Simulation summary

We ran r2SCAN on Zr₅Bi (Cmmm) and found that its reflectance at 450 nm is 55 %, its reflectance at 550 nm is 54 %, its reflectance at 633 nm is 51 % and its reflectance at 650 nm is 52 %. We ran r2SCAN on Ba₃Pd₄In₄ (I4̄3m) and found that its reflectance at 450 nm is 46 %, its reflectance at 550 nm is 49 %, its reflectance at 633 nm is 46 % and its reflectance at 650 nm is 49 %.